MoAsP (C2/m)
functional: PET-OMAD-S (machine-learned potential)
lowest zone-centre optic mode frequency (negative when imaginary): 136.4 cm⁻¹
mean linear expansion coefficient α at room temperature: 8.131 ppm/°C
mean Gruneisen parameter ⟨γ⟩ (300 K): 1.593
isobaric heat capacity at room temperature: 67.95 J/(mol K)
standard entropy at 298.15 K: 76.83 J/(mol K)

Ru2CoHfC (P4/mmm)
functional: DFT (r2SCAN)
energy above the ground-state hull: 131 meV atom⁻¹
cohesive energy (E_coh): 6.56 eV atom⁻¹
DOS at EF: 0.26 per eV per atom
unrenormalized Sommerfeld coefficient γ0: 3.05 mJ/(mol K²)
mass density: 11.81 g/cm^3
DFT+SOC formation energy: -0.303 eV atom⁻¹